Simulation summary

Crystal; Space group; Method; Surface ionization energy [eV]
Ag2MgSnTe4 (001) surface; I-42m; r²SCAN+rVV10; 5.28